compound, space group, method, result
Mg4TeSe3, P-43m, DFT-HSE06, unit cell volume 224.6 Å³; number of formula units Z 1
Pb2CGe, Pmn2_1, MACE-MPA-0 (machine-learned potential), unit cell volume 195.6 Å³; number of formula units Z 2
Ni3Pd3GeSi2, P-6, SevenNet-0 (machine-learned potential), cell volume V (9 atoms) 117.7 Å³
Al2NbTi, P3m1, DFT-PBE, volume of the conventional unit cell 205.8 Å³; number of atoms in the cell 12
Pd3PtS4, Fmmm, DFT-r2SCAN, cell volume (Z = 4) 601.6 Å³
Ni4Ti3Sb4, I-42m, DFT-r2SCAN, volume of the unit cell 401.5 Å³; number of atoms in the cell 22
NbTiSi4, F222, DFT (LDA), conventional cell volume 332.7 Å³; number of formula units Z 4
tetragonal TlSe, -, DFT-r2SCAN, unit cell volume 470.1 Å³; number of formula units Z 8
Ni2SiO5, C2/m, r2SCAN+U, unit-cell volume 748.8 Å³; number of atoms in the cell 64
K3HPo, Pm-3m, r2SCAN+rVV10, unit cell volume 155.2 Å³; number of formula units Z 1
InAu4RbS4, F222, r2SCAN+rVV10, unit cell volume (Z = 4) 1004 Å³
Ag3Cu5, Amm2, MACE-MPA-0 (machine-learned potential), unit cell volume 230.2 Å³; number of atoms in the cell 16
Zr3Ti2O10, C2/m, DFT-PBEsol, unit cell volume (30 atoms) 311.1 Å³
SnO2, P63mc, DFT (LDA), unit cell volume (Z = 2) 74.97 Å³; volume per atom 12.49 Å³
LaAuZn2Ge, Imm2, DFT-r2SCAN, volume of the conventional unit cell (10 atoms) 199.2 Å³
Ga2GeSe, I-42d, PBEsol+D3(BJ), unit cell volume (Z = 4) 371.1 Å³
HgTe, F-43m, Stillinger-Weber (force field), unit-cell volume (Z = 4) 269.6 Å³
MnCo2NiPt4, Fmm2, DFT-r2SCAN, unit cell volume (32 atoms) 438.1 Å³
Ni6CuW, P4/mmm, DFT-r2SCAN, cell volume V (Z = 1) 88.98 Å³; volume per atom 11.12 Å³
AuPt2PdBa6, R3, DFT-r2SCAN, "cell volume V (hexagonal axes, Z = 3) 1214 Å³"
Li2Y2Ge2Mo9O24, P3m1, r2SCAN+rVV10, cell volume V (39 atoms) 473.5 Å³; volume per atom 12.14 Å³
CsCl-type TlBr, -, DFT (LDA), cell volume 56.58 Å³; number of formula units Z 1
In2GaAlN2P2, Amm2, PET-OMAD-S (machine-learned potential), unit cell volume 278.1 Å³; number of formula units Z 2; volume per atom 17.38 Å³
Ru2Pt, P-62m, r2SCAN+rVV10, unit cell volume 83.72 Å³; number of atoms in the cell 6